Calculations on ordered Mg0.25Zn0.75Te in I-42m, No. 121 with PBEsol, with HSE06's band energies yield a share of electron resistivity from LA and TA phonon scattering (nearest 5%) of 5 %, a τ_m (electrons) of 72 fs, a μ_n from full matrix elements, maximum over axes of 880 cm²/(V s), a magnitude of the Seebeck coefficient at an electron concentration of 10¹⁸ cm⁻³ in that model of 220 μV K⁻¹, an electron density-of-states effective mass (HSE06) of 0.14 m_0 and an in-plane (basal) mobility of electrons in a uniaxial crystal of 880 cm²/(V s).
With r²SCAN+rVV10, we obtain for Ba2GaAlTe5 in Cmc21 a V/N of 33.9 Å³ per atom.
Calculations on a neutral Al antisite on the Ir site in Ti2IrNiCu2Al2 in P-4m2, No. 115 (32 atoms per supercell, pure elements as reference) with AM05 (remark: doubtful: it includes the strain energy of another functional's geometry) yield a formation energy of 1.65 eV.
With r²SCAN, we obtain for Sr3Sc4O9 in R3, No. 146 an effective mass of electrons of 0.79 m_0.
Calculations on CaLa2HfO6 in P21/c with r²SCAN (remark: without LO-TO splitting) yield a highest-frequency Γ mode without LO–TO splitting of 671 cm^-1.
Calculations on TmLuS2Br2 in Pmm2, No. 25 with r²SCAN+rVV10 shifted to the HSE06 gap (remark: 4f levels left out) yield a direct absorption edge (α = 1 μm⁻¹) of 4.45 eV, a calculated absorption edge offset above E_g of 0.65 eV, a direct absorption edge (α = 10 μm⁻¹) of 4.51 eV, a 589 nm absorption coefficient due to k-conserving transitions of 0.00 per μm and an ideal PCE at 0.5 μm absorber thickness (direct transitions only) of 0.0 %.
Calculations on Ca2AgAu3Sn4 in P-4m2 with r²SCAN yield a stiffness matrix element C11 of 79.2 GPa, a stiffness matrix element C12 of 55.5 GPa, a stiffness matrix element C13 of 66.5 GPa, a stiffness matrix element C33 of 112 GPa, a stiffness matrix element C44 of 8.4 GPa and a stiffness matrix element C66 of 16.7 GPa.
With r²SCAN, we obtain for FrLaF4 in Pnma, No. 62 a maximum phonon frequency of 407 cm^-1, a highest LO phonon frequency at Γ of 407 cm^-1, an average phonon frequency of 189 cm^-1, a Debye temp. (from avg. phonon frequency) of 362 K, a largest phonon band gap of 0 cm^-1 and a zero-point energy of 35.1 meV per atom.
Calculations on Ca3ScTe4 in Cmmm, No. 65 with r²SCAN+rVV10 yield an electric field gradient V_zz at Sc of -0.47 ×10²¹ V/m², a η of the EFG at Sc of 0.81, a magnitude of e²qQ/h at the Sc site of 2.50 MHz and a maximum scandium nuclear quadrupole resonance (NQR) frequency of 0.498 MHz.
With r²SCAN, we obtain for BaCaSn2Sb4 in Cm, No. 8 a crystallographic density D_x of 5.48 g/cm3, a decomposition energy (negative if stable) of 39 meV per atom, an E_coh of 3.19 eV/atom and a density of states at the Fermi level of 0.12 per eV per atom.
Calculations on YNi4ZnSn2 in R-3m, No. 166 with r²SCAN yield a plasma frequency of 4.81 eV, a root mean square (RMS) electron velocity on the Fermi surface of 5.10 ×10⁵ m/s, a λ × ρ_0 of 11.5 ×10⁻¹⁶ Ω m², a smallest principal plasma frequency of 3.61 eV, an ω_p,max of 5.30 eV and an electrical resistivity times electron mean free path (ρ·λ) for transport along the best axis of 9.50 ×10⁻¹⁶ Ω m².
With r²SCAN, we obtain for Pr2Co2SiC in Immm, No. 71 a reflectance at 450 nm of 41 %, a reflectance at 550 nm of 52 %, a reflectance at 633 nm of 52 % and a reflectance at 650 nm of 51 %.
Calculations on electrons in Sc2WO6 in P321 with r²SCAN + spin-orbit coupling yield a Seebeck coefficient at 600 K and a carrier concentration of 1e+18 cm⁻³ of -674 μV K⁻¹, a Seebeck coefficient at 600 K and a carrier concentration of 1e+19 cm⁻³ of -476 μV K⁻¹, a Seebeck coefficient at 600 K and a carrier concentration of 1e+20 cm⁻³ of -279 μV K⁻¹ and a Seebeck coefficient at 600 K and a carrier concentration of 1e+21 cm⁻³ of -101 μV K⁻¹.
With r²SCAN+rVV10, we obtain for RbAuBr2Cl in I4/mmm, No. 139 an E_hull of 0.0 meV per atom, an E_coh of 2.84 eV/atom, a crystallographic density D_x of 5.13 g/cm3 and a ΔH_f (incl. SOC) of -1.056 eV/atom.
Calculations on TaRh2Ir8 in C2/m, No. 12 with r²SCAN yield a N(E_F) of 0.89 per eV per atom.
With vdW-DF3-opt1, we obtain for SrAg2Se2 in P-3m1, No. 164 (remark: without LO-TO splitting) a highest-frequency Γ mode without LO–TO splitting of 168 cm^-1.
With r²SCAN+rVV10 with HSE06 band edges, we obtain for a Rb vacancy in Rb2Sb2Se3S in P1, No. 1 (Wyckoff 1a (0.31, 0.71, 0.48), at the chemical potential limit that most favors the defect) a formation energy at the VBM for charge state +1 of 0.44 eV and a formation energy at the VBM for charge state -1 of 1.54 eV.
With PET-OMAD-S (machine-learned potential), we obtain for Rh2AgAu3Zn6 in I4mm, No. 107 a G_VRH of 38.61 GPa, a VRH Young's modulus of 106.0 GPa, a largest normal-mode wavenumber at the simulation cell's Brillouin-zone center of 236.8 cm^-1, an energy of mixing ΔE_mix (reference states: RhAu2Zn3 and RhAg2Zn3, both in space group P4/mmm) of -6.592 meV per atom, a Poisson's ratio (Hill) of 0.373 and a speed of sound (longitudinal, polycrystalline) of 3.920 km s⁻¹.
Calculations on holes in BiIrSe in P2_13, No. 198 with HSE06 + spin-orbit coupling yield a Seebeck coefficient at 300 K and a carrier concentration of 1e+18 cm⁻³ of 513 μV K⁻¹, a Seebeck coefficient at 300 K and a carrier concentration of 1e+19 cm⁻³ of 316 μV K⁻¹, a Seebeck coefficient at 300 K and a carrier concentration of 1e+20 cm⁻³ of 139 μV K⁻¹ and a Seebeck coefficient at 300 K and a carrier concentration of 1e+21 cm⁻³ of 39 μV K⁻¹.
Calculations on CsAuZnSe2 in Cmme, No. 67 with r²SCAN+D4 yield a calculated band gap E_g of 2.25 eV.
With DFT-LDA, we obtain for Fe5PtPd4 in Cmmm, No. 65 a calculated band gap E_g of 0.00 eV.
Calculations on CaLaZn3In in P3m1, No. 156 with r²SCAN yield a near-Fermi-level density of states (DOS, window half-width ≈ 0.2 eV) of 0.719 states/eV per atom, a G_VRH of 29.39 GPa, a VRH Young's modulus of 73.70 GPa, a single-crystal elastic constant C11 of 105.4 GPa, a single-crystal elastic constant C12 of 37.49 GPa and a single-crystal elastic constant C13 of 31.19 GPa.
With r²SCAN + spin-orbit coupling, we obtain for conduction electrons in BaSrInNbO6 in F-43m, No. 216 a Seebeck coefficient at 600 K and a carrier concentration of 1e+18 cm⁻³ of -827 μV K⁻¹, a Seebeck coefficient at 600 K and a carrier concentration of 1e+19 cm⁻³ of -628 μV K⁻¹, a Seebeck coefficient at 600 K and a carrier concentration of 1e+20 cm⁻³ of -430 μV K⁻¹ and a Seebeck coefficient at 600 K and a carrier concentration of 1e+21 cm⁻³ of -233 μV K⁻¹.
Calculations on SrRuF6 in R-3m with r²SCAN yield a magnetization M of 0.00 μB per atom.